Compound & Space group & Theory & Remark & Result \\
\hline
CaPb₄Te₄Se & No. 87 & PBEsol & - & unit-cell volume 642.4 Å³; number of formula units Z 2 \\
Ba₂RuTaO₆ & No. 123 & LDA & - & cell volume (Z = 1) 127.9 Å³ \\
Mg₃LiAg₂ & No. 123 & r2SCAN & - & unit cell volume (Z = 1) 110.3 Å³ \\
Hf₂O & No. 164 & vdW-DF2 & - & volume of the unit cell (3 atoms) 48.98 Å³ \\
ErZrBi & P4/nmm & SevenNet-0 (machine-learned potential) & - & unit cell volume (Z = 2) 159.1 Å³ \\
wurtzite cadmium(II) selenide & - & PBEsol & - & unit-cell volume 113.7 Å³; number of atoms in the cell 4 \\
titanium(IV) oxide & No. 62 & MACE-MPA-0 (machine-learned potential) & doubtful & volume of the conventional unit cell (Z = 4) 207.3 Å³; volume per atom 17.28 Å³ \\
L21 ZrPd₂Al & - & r2SCAN & - & volume of the unit cell (16 atoms) 265.8 Å³ \\
LaPd₂Ga₃ & No. 191 & BLYP & - & conventional cell volume (6 atoms) 120.0 Å³; volume per atom 19.99 Å³ \\
Pd2Pt2GeSi & P-6m2 & LDA & - & unit cell volume 84.80 Å³; number of atoms in the cell 6 \\
MgLaAuGa & No. 216 & HSE06 & - & cell volume V 365.8 Å³; number of formula units Z 4 \\
strontium aluminosilicate & No. 147 & PET-OMAD-S (machine-learned potential) & - & volume of the conventional unit cell 178.2 Å³; number of atoms in the cell 13 \\